{"formula": "tetragonal Sr4Cu2Fe3O8Se2", "sg": "No. 139", "xc": "DFT-r2SCAN", "average Bader volume per Sr atom [Å^3]": 16.5, "average Bader volume per Cu atom [Å^3]": 13.1, "average Bader volume per Fe atom [Å^3]": 8.0, "average Bader volume per O atom [Å^3]": 13.0, "average Bader volume per Se atom [Å^3]": 27.3}
{"formula": "triclinic dinitrogen tetroxide (N2O4)", "sg": "No. 2", "case": "electrons", "xc": "r²SCAN + spin-orbit coupling", "thermopower S with 1e+18 carriers/cm³ at 300 K [uV/K]": -695, "thermopower S with 1e+19 carriers/cm³ at 300 K [uV/K]": -497, "thermopower S with 1e+20 carriers/cm³ at 300 K [uV/K]": -300, "thermopower S with 1e+21 carriers/cm³ at 300 K [uV/K]": -117}
{"formula": "Fe3RuCu2Al6", "sg": "I4mm", "xc": "PET-OMat-S (machine-learned potential)", "isotropic aggregate VS [km s⁻¹]": 3.715, "θD from the mean sound velocity [K]": 528.8}
{"formula": "orthorhombic scandium tungstate (Sc2W3O12)", "sg": "No. 60", "xc": "DFT-HSE06", "calculated E_gap [eV]": 5.77}
{"formula": "tetragonal LaIr2P2", "sg": "No. 129", "xc": "DFT-r2SCAN", "color coordinate L*": 73, "CIELAB a*": -2, "CIELAB b*": 7, "metric chroma C*ab": 7}
{"formula": "trigonal MoCrC", "sg": "No. 156", "case": "neutral Cr vacancy, 27-atom cell, from the pure elements", "xc": "DFT-r2SCAN", "defect formation enthalpy ΔHf [eV]": 2.33}
{"formula": "orthorhombic BiMoN3", "sg": "No. 26", "xc": "DFT-r2SCAN", "hole conductivity effective mass (directional harmonic mean) [m_e]": 0.537}
{"formula": "Zn0.622Sn0.378S", "sg": "No. 216", "case": "random alloy", "xc": "DFT-r2SCAN", "remark": "The cell didn't keep the structure that is given, since its atoms moved up to 2.1 Å from their sites, the atoms of one kind of site moved 0.29 Å together and it was strained by 4%, so its values are those of a distorted form", "E_form [eV per atom]": -0.65}
{"formula": "Cu4TiTe2S2", "sg": "Fmm2", "xc": "DFT-HSE06", "average distance between Te and its 5 nearest neighbours [Å]": 2.595}
{"formula": "I-43d Y2C3(100) on P-6m2 WC(10-10)", "xc": "r²SCAN+rVV10", "work of separation (WoS) [J/m2]": 2.83, "shortest film–substrate distance [Å]": 1.38, "junction contact potential [eV]": -2.54}
{"formula": "α-MnMoO4-type chromium vanadate", "sg": "No. 12", "xc": "r²SCAN + spin-orbit coupling", "magnetic anisotropy energy density [MJ/m³]": 0.024, "magnetocrystalline anisotropy energy [meV per magnetic atom]": 0.011}
{"formula": "tetragonal Fe4Pd15Te", "sg": "No. 123", "xc": "DFT-r2SCAN", "number of 5p electrons per tellurium atom in filled states": 3.9, "barycentre of the filled part of the Te 5p band referenced to the Fermi energy [eV]": -5.14}
{"formula": "orthorhombic YRu2SiC", "sg": "No. 63", "xc": "r²SCAN+rVV10", "B0 [GPa]": 200}
{"formula": "rhombohedral Ga7N6", "sg": "No. 160", "xc": "DFT-r2SCAN", "absolute reflectance anisotropy between polarizations at 555 nm [points]": 16}
{"formula": "tetragonal Ba2Ag2SeSF2", "sg": "No. 99", "xc": "DFT-r2SCAN", "remark": "signs depend on the cell's orientation", "piezoelectric constant e15 [C m⁻²]": 0.08, "piezoelectric constant e31 [C m⁻²]": 0.04, "piezoelectric constant e33 [C m⁻²]": 0.00}
{"formula": "tetragonal Ti5Zn2In", "sg": "No. 139", "xc": "DFT-r2SCAN", "single-crystal elastic constant C11 [GPa]": 156, "single-crystal elastic constant C12 [GPa]": 91.8, "single-crystal elastic constant C13 [GPa]": 89.9, "single-crystal elastic constant C33 [GPa]": 139, "single-crystal elastic constant C44 [GPa]": 92.4, "single-crystal elastic constant C66 [GPa]": 91.6}